Simulation summary

[MACE-MPA-0 (machine-learned potential)] L12 YAl3 (Pm-3m): unit cell volume = 77.66 Å³, number of formula units Z = 1, volume per atom = 19.41 Å³